Computed values

| compound | symmetry | case | functional | remark | result |
|---|---|---|---|---|---|
| La2Hf2O7 | Cmc2_1, No. 36 | - | r2SCAN | signs depend on the cell's orientation | e15 component of the piezoelectric stress tensor 0.12 C/m2; e24 component of the piezoelectric stress tensor 0.41 C/m2; e31 component of the piezoelectric stress tensor -0.09 C/m2; e32 component of the piezoelectric stress tensor 3.43 C/m2; e33 component of the piezoelectric stress tensor 1.39 C/m2 |
| Tl2PbI4 | C2/m, No. 12 | - | r²SCAN+rVV10 | - | energy spacing of the two uppermost valence bands 0.50 eV |
| A-type La2O3 | - | silicon replacing lanthanum complexed with strontium replacing lanthanum (Si_La–Sr_La) | HSE06 | the host may rearrange around Si_La–Sr_La(+2) | (2+/+) CTL above the VBM 0.70 eV; (2+/+) CTL below the CBM 4.61 eV |
| YPdTl | P-62m, No. 189 | - | r2SCAN | - | ρλ product along the least favorable axis 31.0 ×10⁻¹⁶ Ω m² |
| K3Au5In | Imma, No. 74 | - | r2SCAN | - | partial DOS of Au 5d states at E_F per eV and Au atom 0.080; partial DOS of In 5s states at E_F per eV and In atom 0.068; partial DOS of In 5p states at E_F per eV and In atom 0.34 |
| Hg7Zn24SiSe32 | Cm, No. 8 | - | HSEsol | - | atomic volume 23.7 Å3/atom |
| V2Cr2Al | R-3m, No. 166 | - | r2SCAN | - | absorptive part of the interband relative permittivity at 0.5 eV 58; absorptive part of the interband relative permittivity at 0.75 eV 46; absorptive part of the interband relative permittivity at 1 eV 26; absorptive part of the interband relative permittivity at 1.25 eV 12; absorptive part of the interband relative permittivity at 1.5 eV 11; absorptive part of the interband relative permittivity at 2 eV 28 |
| C18H18Br2N2 | P2_1/c, No. 14 | sulfur replacing nitrogen (S_N) | r²SCAN+rVV10 with HSE06 band edges | Its formation energy is below zero at every Fermi level, so either the crystal takes up this defect in bulk, or a competing phase that would limit it isn't listed | ZPL energy for electron capture by the +1 charge state 2.78 eV; lattice reorganization energy λ (e⁻ capture, initial q = +1) 0.24 eV; average phonon energy ⟨ħω⟩ for electron trapping at a defect of charge +1 76 meV; luminescence peak if a centre of charge +1 captures an electron radiatively 2.54 eV; 300 K emission peak width (FWHM) for capture of a CBM electron by the +1 charge state 0.33 eV |
| Mg2OSe | Pmmn, No. 59 | at T = 600 K | r2SCAN | - | median mean free path of heat carriers 5.9 nm; median speed of heat-carrying phonons 3.3 km s⁻¹; median phonon lifetime (heat-carrying modes) 2.2 ps |
| Ca3AgO4 | Cmmm | - | HSE06 | - | size of the largest magnetic moment inside any silver atomic sphere 0.42 Bohr magnetons; size of the largest magnetic moment inside any oxygen atomic sphere 0.17 Bohr magnetons |
| C14H20CoN10O8 | P-1, No. 2 | - | r²SCAN+rVV10 | - | modulus of elasticity in shear 7.7 GPa; Young's modulus of elasticity 21.0 GPa; transverse contraction ratio 0.37; mass per unit volume 1.84 g/cm³; bulk modulus of elasticity 26.0 GPa; Ranganathan–Ostoja-Starzewski anisotropy index 6.9 |
| ordered Hg0.5Zn0.5S | R3m, No. 160 | (01-15) surface plane | r2SCAN | may be polar | E_surf 0.43 J/m^2 |